Computed values

## Sr3MgGe2(011) [Ibam, #72], terminated by Ge over Sr, from the bulk band edges
HSE06 results
surface electron affinity: 2.75 eV

## MgMnBi2S4Br2 [C2/m], (010) surface, 7.8 Å film
HSE06 results
remark: not the ground state
surface electron affinity: 3.66 eV